Crystal & Symmetry & Theory & Result \\
\hline
RaHg2P2 & P-3m1 & PBEsol & conventional cell volume 129.6 Å³; number of formula units Z 1 \\
SrBaCaNSb & Pmmm & LDA & conventional cell volume 132.7 Å³; number of atoms in the cell 5 \\
Ga2SnBi2 & I4/mmm & PET-OMAD-S (machine-learned potential) & conventional cell volume (Z = 2) 256.5 Å³; volume per atom 25.65 Å³ \\
PtPdNi2 & Cmmm & EAM (force field) & conventional cell volume (Z = 2) 102.0 Å³ \\
Ti2V & P-6m2 & SevenNet-0 (machine-learned potential) & conventional cell volume 47.55 Å³; number of formula units Z 1 \\
BaAg2SnS4 & I-42m & HSE06 & conventional cell volume (16 atoms) 405.6 Å³ \\
HfAlC2 & P4/mmm & PBEsol & conventional cell volume (4 atoms) 45.00 Å³ \\
Ca2Ag3Au & R-3m & AM05 & conventional cell volume (hexagonal axes, 18 atoms) 381.2 Å³; volume per atom 21.18 Å³ \\
LiCdH2 & P4/mmm & r²SCAN+D3(BJ) & conventional cell volume 45.96 Å³; number of atoms in the cell 4 \\
Y4AgS2 & R-3m & r2SCAN & conventional cell volume (hexagonal axes) 519.8 Å³; number of formula units Z 3 \\
B1 NaI & - & PBEsol & conventional cell volume (Z = 4) 262.7 Å³ \\
Al4NAs3 & Amm2 & r2SCAN & conventional cell volume (Z = 2) 306.7 Å³ \\